First-principles data

When Sr3InTi2O9 (space group P-3m1) is calculated with r²SCAN (remark: metallic, and in good metals electrons carry most of the heat), the bulk modulus divided by modulus of rigidity is 2.01, the longitudinal speed of sound is 7.01 km s⁻¹, the shear sound velocity is 3.84 km s⁻¹, the vm is 4.28 km s⁻¹, the Debye characteristic temperature is 544 K and the glass limit of κ_lat is 1.5 W m-1 K-1.

When PtAg5 (space group Cmmm) is calculated with r²SCAN, the atomic volume is 16.8 Å³/atom.

We ran GGA-PBEsol on YNi2Al (space group No. 194) and found that its elastic tensor component C33 is 123.1 GPa, its elastic tensor component C44 is 39.38 GPa, its Poisson's ratio (Voigt–Reuss–Hill average) is 0.295, its polycrystalline longitudinal elastic wave velocity vl is 5.182 km s⁻¹, its polycrystalline transverse sound velocity is 2.793 km s⁻¹ and its Debye temperature from elastic wave velocities is 367.6 K.

When Hf2V2CN3 (space group No. 123) is calculated with SevenNet-0 (machine-learned potential), the min. optical phonon freq. at Γ (imag. as negative) is -246.2 1/cm.

We ran r²SCAN on Ba2LaAsO6 (space group Fm-3m) (at 600 K) and found that its cubic anharmonic force as a percentage of the harmonic force at classical thermal displacements is 18, its four-phonon scattering as a percentage of all scattering of heat-carrying phonons is 26 and its coherence contribution to lattice thermal conductivity in percent is 19.

When Ba6Pd2Ge (space group No. 69) is calculated with r²SCAN+rVV10, the atomic volume is 40.6 Å³/atom.

We ran r²SCAN+rVV10 on zircon-type ScVO4 (space group No. 141) and found that its ρ is 3.81 g/cm3, its ΔE vs. competing phases is -81 meV atom⁻¹ and its atomisation energy per atom is 6.61 eV per atom. In the lab, ScVO4 (I41/amd) shows a density of 3600 kg/m³, or 3.6 g/cm³.

When green phase BaTm2CuO5 is calculated with r²SCAN (remark: 4f levels left out), the energy above the hull (EAH) is 0.0 meV atom⁻¹, the ρ is 8.69 g/cm3 and the μ_net without 4f moments is 0.00 μB per formula unit.

We ran HSE on Be2SnSiP4 (space group No. 82) and found that its calculated bandgap energy is 1.64 eV.

When CsRbGa2As2O7 (space group No. 44) is calculated with r²SCAN shifted to the HSE06 gap, the n(0) is 1.70, the electronic dielectric constant is 2.89, the refractive index at a wavelength of 589 nm is 1.73, the Δn (long-wavelength limit) is 0.042, the Δn(589 nm) is 0.047 and the Abbe's number is 35.

When Se2S (space group P1) is calculated with r²SCAN + spin-orbit coupling (remark: The undoped crystal's own electrons and holes change the coefficient by 10 μV/K or more up to 10¹⁸ per cm³ at 900 K, and the second set's often at heavier doping and lower temperature too. Those values hang on the gap, and on giving electrons and holes the same relaxation time. r2SCAN usually makes a gap too narrow. HSE06 gives these bands a gap of 1.95 eV), the intrinsic electrical conductivity divided by the relaxation time at 900 K is 0.0033 ×10¹⁸ per Ω m s.

We ran r²SCAN+rVV10 on La4BiSbS2 (space group No. 10) and found that its plasma frequency is 3.19 eV, its rms Fermi velocity ⟨v_F²⟩^(1/2) is 4.93 ×10⁵ m/s, its product of electrical resistivity ρ and carrier mean free path λ is 25.0 ×10⁻¹⁶ Ω m², its ωp,min is 3.06 eV, its maximum plasma frequency is 3.28 eV and its resistivity × MFP along the best axis is 23.2 ×10⁻¹⁶ Ω m².